{"formula": "KTlCaCl4", "sg": "No. 107", "xc": "r2SCAN+rVV10 shifted to the HSE06 gap", "refractive index at long wavelengths": 1.72, "electronic permittivity": 2.96, "refractive index at 589 nm": 1.75, "birefringence at long wavelengths": 0.040, "birefringence at 589 nm": 0.042, "Abbe number": 31}
{"formula": "BSeF", "sg": "No. 12", "xc": "r2SCAN+rVV10", "field gradient Vzz (B) [×10²¹ V/m²]": -0.67, "field gradient's asymmetry (B)": 0.26, "quadrupole coupling size (B) [MHz]": 0.658, "highest NQR line (B) [MHz]": 0.333, "field gradient Vzz (Se) [×10²¹ V/m²]": -13.2, "field gradient's asymmetry (Se)": 0.76}